First-principles data

A neutral Nb vacancy in Nb2MoRu in P4/mmm (32-atom cell) was studied in r²SCAN, where its near-Fermi-level density of states (DOS, window half-width ≈ 0.4 eV) equals 0.565 states/eV per atom. Within r2SCAN with HSE06 band edges, an O-on-N antisite defect in Ba4B2ON4 in Cmce, no. 64 is found to have an unpaired-electron count n_unp at a net charge of +1 of 0.00, an unpaired-electron count n_unp at a net charge of 0 of 1 and an unpaired-electron count n_unp at a net charge of -1 of 0.00. BaLaCuO2(BO3) in P4bm was studied in r²SCAN, where its u_rms of Ba along c at 298 K equals 0.090 angstrom, its rms displacement of Ba perpendicular to c at 298 K equals 0.083 angstrom, its u_rms of La along c at 298 K equals 0.071 angstrom, its rms displacement of La perpendicular to c at 298 K equals 0.065 angstrom, its u_rms of Cu along c at 298 K equals 0.085 angstrom and its rms displacement of Cu perpendicular to c at 298 K equals 0.063 angstrom. Within r²SCAN, NiHf4C2 in Cmcm, no. 63 is found to have a zz component of the Ni electric-field-gradient tensor in its principal axis system of -7.29 ×10²¹ V/m², an asymmetry parameter of the electric field gradient at Ni of 0.33, a magnitude of e²qQ/h at the Ni site of 28.5 MHz, a maximum nickel nuclear quadrupole resonance (NQR) frequency of 14.5 MHz, a zz component of the C electric-field-gradient tensor in its principal axis system of 0.32 ×10²¹ V/m² and an asymmetry parameter of the electric field gradient at C of 0.61. Within r²SCAN, Zr13Hf3 in Amm2, no. 38 is found to have a bare plasma frequency ωpl of 3.75 eV, an RMS Fermi velocity of 4.21 ×10⁵ m/s, a ρ·λ of 15.8 ×10⁻¹⁶ Ω m², a minimum plasma frequency of 3.61 eV, a maximum plasma frequency of 3.88 eV and a ρ × λ (best axis) of 13.2 ×10⁻¹⁶ Ω m². Within r²SCAN, HfZr2TaN4 in P2/m is found to have a light transmittance τv of a 10 nm layer of 50 %, a width of the hyperbolic frequency range of 0.00 eV and a mean ε2 over 800–2500 nm (interband only, no Drude term) of 22. MnIn(BO3)2 in P-1 was studied in r2SCAN+U, where its splitting between the top valence band and the next same-spin band equals 0.67 eV. Ga substituting for In in Mg2AgInSe4 in I-42m (1 in 5) was studied in r²SCAN, where its lattice constant a equals 6.063 angstrom, its lattice parameter c equals 11.68 angstrom, its average of the 4 shortest interatomic distances from the doping site equals 2.425 angstrom and its per-atom volume change ΔV/V0 equals -1.167 %. K2NHS2O6 in C2/c, no. 15 was studied in r²SCAN (remark: has imaginary modes; without LO-TO splitting), where its top zone-centre optical mode equals 3549 1/cm. Within HSE06, Pr3GeO9P in P21/c, no. 14 (remark: 4f levels left out) is found to have a calculated E_gap of 6.5 eV. Within r²SCAN, CuP2 in C2/c, no. 15 is found to have a N(EF) of 0.36 per eV per atom. Within HSE06, the Zn–Ti complex (Zn_Al–Ti_Al) in AlN is found to have a magnetic moment (q = +1) of 1 μB, a magnetic moment (q = 0) of 0 μB and a magnetic moment (q = -1) of 1 μB.